Crystal; Symmetry; Functional; Remark; Ionic contribution to the Pockels coefficient r63 [pm/V]; Ionic contribution to the Pockels coefficient r41 [pm/V]
MgHgZn2S4; I-42m; r²SCAN; signs depend on the cell's orientation; -1.92; -1.69